DFT results

| Formula | Space group | Case | Functional | Remark | Result |
|---|---|---|---|---|---|
| baddeleyite-type tantalum oxide nitride | - | titanium incorporated on the tantalum sublattice (Ti_{Ta}) | DD-RSH-CAM | - | triple donor level (+2/+3) above E_v 0.84 eV; triple donor level (+2/+3) below E_c 2.55 eV |
| orthorhombic In₃B₂PAs₄ | Imm2 | (100) facet, d_slab = 7.6 Å | PET-OMat-S (machine-learned potential) | - | surface energy 0.30 J m⁻² |
| trigonal SnB₂O₃F₂ | P31m | tin vacancy (V_{Sn}) | r²SCAN+rVV10 with HSE06 band edges | further charges may be stable | number of unpaired electrons (q = -1) 1; number of unpaired electrons (q = -2) 0.00 |
| orthorhombic SrMg₂MnSe₄ | Cmcm | - | r²SCAN | has imaginary modes; without LO-TO splitting | highest phonon wavenumber at q = 0 (without LO–TO splitting) 276 1/cm |
| tetragonal AgPuMo₂O₈ | I-4 | - | r²SCAN | - | electron effective mass in the ab plane 5.2 m_e; electron effective mass along the c axis 17 m_e |
| monoclinic Rb₄PaF₁₀ | C2/m | - | HSE | - | theoretical E_g^dir 3.97 eV; theoretical SOC-corrected band gap 3.91 eV |
| rhombohedral Hf₂CuAl₃ | R-3m | - | r²SCAN | - | site-resolved magnetic moment (Hf) 0.18 μB |
| BeGeN2 | Pna21 | O on N's site, site 4a at 0.07 0.12 0.37 | r²SCAN with HSE06 band edges | - | transition level (−1/+1) above E_v 3.61 eV; transition level (−1/+1) below E_c 1.42 eV |
| BiCuPtSe3 | P212121 | - | r²SCAN shifted to the HSE06 gap + spin-orbit coupling | - | long-wavelength index of refraction 4.56; electronic dielectric constant 20.8; n(589 nm) 4.19; birefringence Δn at long wavelengths 0.422; birefringence Δn at 589 nm 0.130; lowest photon energy with direct absorption coefficient α_dir ≥ 1 μm⁻¹ 0.85 eV |
| monoclinic Pd₃Au₂Zn₂ | C2/m | - | r²SCAN | metallic, and in good metals electrons carry most of the heat | Pugh ratio (K/G) 4.07; longitudinal acoustic velocity 3.87 km s⁻¹; shear wave velocity 1.67 km s⁻¹; average sound velocity 1.88 km s⁻¹; T_Debye 226 K; amorphous limit of the lattice thermal conductivity 0.65 W/(m K) |
| Pb3Mg3(TeO6)(PO4)2 | P321 | - | r²SCAN | - | splitting of the top two valence bands 0.00 eV |
| Rb2CO3 | P21/c | - | r²SCAN | - | electronic dielectric constant 2.34; vibrational part of the static dielectric constant 4.05; refractive index 1.53; n_max − n_min 0.103; reflectance in the transparent region below the gap 0.044; high-frequency polarizability α_∞ 7.95 Å³ per formula unit |
| Nb5N6 | P63/mcm | - | r²SCAN | - | plasma frequency ω_p 2.8 eV; rms Fermi velocity √⟨v_F²⟩ 0.28 ×10⁶ m/s; spin-summed density of states at the Fermi energy 0.43 per eV per atom; λ_e-ph 1.17; transport electron-phonon coupling constant 1.19; λ_tr-weighted median phonon energy 22 meV |
| trigonal KScMo₂O₈ (potassium scandium double molybdate) | P-3m1 | - | r²SCAN | - | Fröhlich coupling constant α for electrons 3.70; electron-polaron binding energy E_b 239 meV; m*_pol (electron) 3.6 m_e; average energy of the polar longitudinal-optic modes 61 meV |
| monoclinic YCuAg | C2/m | - | r²SCAN | - | spectral width of the hyperbolic regime 0.00 eV; mean imaginary part of the interband dielectric function from 800 to 2500 nm 38 |
| tetragonal CaGd₄ON₄ | I4/m | - | r²SCAN | - | main component V_zz of the EFG tensor at Ca 2.21 ×10²¹ V/m²; EFG asymmetry (Ca) 0.00; absolute value of the nuclear quadrupole coupling constant of calcium 2.18 MHz; max. NQR freq. (Ca) 0.468 MHz; main component V_zz of the EFG tensor at Gd 11.7 ×10²¹ V/m²; EFG asymmetry (Gd) 0.36 |